DFT results

compound & space group & functional & result \\
\hline
Sc₂TeO₆ & P321 & HSE06+D3 & unit cell volume (27 atoms) 311.6 Å³ \\
wurtzite CdSe & - & PET-OMat-S (machine-learned potential) & unit cell volume (Z = 2) 119.6 Å³; volume per atom 29.90 Å³ \\
CdSnAs₂ & Amm2 & DFT (PBEsol) & unit cell volume (Z = 8) 905.1 Å³; volume per atom 28.28 Å³ \\
Cu₂AuPS₄ & I-42m & HSE06+D3 & unit cell volume 283.8 Å³; number of formula units Z 2; volume per atom 17.74 Å³ \\